Simulation summary

PBEsol predicts that Sn5S2Se2Te (C2/m) has a cell volume of 525.5 Å³ and a number of formula units Z of 2.

PBEsol gives MgZrNi2Bi2 (I-42d, no. 122) a cell volume (24 atoms) of 472.7 Å³ and a volume per atom of 19.69 Å³.

HSE12 gives Mn4PdNi5 (Pmmm, no. 47) (remark: doubtful: it relaxed to a cell whose proportions differ from the given one's by over 8%) a unit cell volume of 132.4 Å³, a number of formula units Z of 1 and a volume per atom of 13.24 Å³.

PBEsol predicts that Cu4HfTe4 (I-42m, no. 121) has a unit cell volume of 428.2 Å³ and a number of atoms in the cell of 18.

PBE gives MgZnCd8Se10 (Pm, no. 6) a cell volume V of 577.6 Å³ and a number of atoms in the cell of 20.

r²SCAN+U predicts that Fr2MnF5 (P4/mmm, no. 123) has a volume of the conventional unit cell of 184.5 Å³, a number of atoms in the cell of 8 and a volume per atom of 23.06 Å³.

MACE-MPA-0 (machine-learned potential) gives In3AlAs4 (Pmm2) a cell volume of 223.6 Å³ and a number of atoms in the cell of 8.

r²SCAN+U predicts that CrTiF6 (Imma, no. 74) has a cell volume (32 atoms) of 552.3 Å³ and a volume per atom of 17.26 Å³.

PBEsol predicts that vacancy-ordered double perovskite rubidium hexachlorostannate has a conventional cell volume of 1021 Å³ and a number of atoms in the cell of 36.

r2SCAN predicts that YPt5Al (P4/mmm) has a unit cell volume (7 atoms) of 117.9 Å³ and a volume per atom of 16.84 Å³.

MACE-MPA-0 (machine-learned potential) gives CaY3In8 (R3m, no. 160) a volume of the unit cell (hexagonal axes, Z = 3) of 929.0 Å³.

PET-MAD-S 1.6+D3(BJ) (machine-learned potential) predicts that Mg4ZnHgAs4 (P3m1) has a conventional cell volume of 204.8 Å³ and a number of formula units Z of 1.

PBEsol gives Mg4ZnO5 (Immm, no. 71) a cell volume V (20 atoms) of 188.3 Å³.

r2SCAN predicts that SrPd2Pb2 (I4/mmm, no. 139) has a unit cell volume (10 atoms) of 259.2 Å³.

HISS gives CaCo2SiPb (I4mm, no. 107) a unit-cell volume of 175.8 Å³, a number of formula units Z of 2 and a volume per atom of 17.58 Å³.

rev-vdW-DF2 predicts that InGe2SbTe5 (P3m1, no. 156) has a cell volume V (9 atoms) of 266.2 Å³.